First-principles data

Calculations on CuCrTiS4 (Imma) with BLYP (remark: other calculations of this phase find no net moment) yield a magnetic moment of 2.91 μB per formula unit.